Task: estimate the r²SCAN's bands fitted to HSE06's (with spin-orbit coupling) result for Cu3AgO2 (No. 166) (temperature: 900, bands: hse06, doping: 19).
Answer: HSE06+SOC band gap of the bands used (negative for band overlap) 1.82 eV